First-principles data

| Compound | Symmetry | Theory | Cell volume [Å³] | Number of atoms in the cell |
|---|---|---|---|---|
| MnPtCoAl intermetallic | F-43m | OFR2 | 207.7 | 16 |